Q: What does r²SCAN give for B33 ZrNi (Cmcm)?
A: The elastic stiffness C44 is 91.0 GPa, the elastic stiffness C55 is 70.1 GPa and the elastic stiffness C66 is 8.4 GPa.

Task: estimate the r²SCAN result for AlZn3Ti4 (Pmmm).
Answer: elastic stiffness C11 160 GPa, elastic stiffness C12 94.6 GPa, elastic stiffness C13 94.0 GPa, elastic stiffness C22 167 GPa, elastic stiffness C23 81.6 GPa and elastic stiffness C33 168 GPa

Q: What does r²SCAN give for Sc7C2Cl10 (C2/m)?
A: The elastic stiffness C11 is 60.9 GPa, the elastic stiffness C12 is 18.0 GPa, the elastic stiffness C13 is 21.7 GPa, the elastic stiffness C22 is 118 GPa, the elastic stiffness C23 is 13.9 GPa and the elastic stiffness C33 is 48.7 GPa.

Q: What does r²SCAN give for Zn9Pd3Y (C2/m)?
A: The elastic stiffness C46 is 0.3 GPa.

Q: What does r²SCAN give for RhRu5Y6 (Immm)?
A: The elastic stiffness C11 is 182 GPa, the elastic stiffness C12 is 70.8 GPa, the elastic stiffness C13 is 103 GPa, the elastic stiffness C22 is 216 GPa, the elastic stiffness C23 is 70.0 GPa and the elastic stiffness C33 is 184 GPa.

Q: What does r²SCAN give for LaYIn3 (Cmcm)?
A: The elastic stiffness C44 is 39.5 GPa, the elastic stiffness C55 is 55.5 GPa and the elastic stiffness C66 is 34.5 GPa.

Q: What does r²SCAN give for VCuO3F (P-1)?
A: The elastic stiffness C24 is 9.0 GPa, the elastic stiffness C25 is 4.2 GPa, the elastic stiffness C26 is -56.1 GPa, the elastic stiffness C34 is 45.3 GPa, the elastic stiffness C35 is 20.6 GPa and the elastic stiffness C36 is -24.1 GPa.

Q: What does r²SCAN give for Mn3B (Cmcm)?
A: The elastic stiffness C11 is 193 GPa, the elastic stiffness C12 is 62.7 GPa, the elastic stiffness C13 is 60.8 GPa, the elastic stiffness C22 is 238 GPa, the elastic stiffness C23 is 35.3 GPa and the elastic stiffness C33 is 263 GPa.

Task: estimate the r2SCAN+rVV10 result for C18H15Cl6NO5 (P1).
Answer: elastic stiffness C45 4.1 GPa, elastic stiffness C46 -0.9 GPa and elastic stiffness C56 -1.8 GPa

Task: estimate the r²SCAN result for ordered Hf0.5Zr0.5Zn (Fm-3m).
Answer: elastic stiffness C11 157 GPa, elastic stiffness C12 102 GPa and elastic stiffness C44 83.9 GPa

Task: estimate the r²SCAN result for La4Mg (I4/m).
Answer: elastic stiffness C11 43.8 GPa, elastic stiffness C12 24.0 GPa, elastic stiffness C13 19.1 GPa, elastic stiffness C33 45.0 GPa, elastic stiffness C44 21.8 GPa and elastic stiffness C66 16.3 GPa

Q: What does r²SCAN give for Pt4Pd2Mg2B (I4/mmm)?
A: The elastic stiffness C11 is 307 GPa, the elastic stiffness C12 is 132 GPa, the elastic stiffness C13 is 139 GPa, the elastic stiffness C33 is 247 GPa, the elastic stiffness C44 is 60.6 GPa and the elastic stiffness C66 is 45.7 GPa.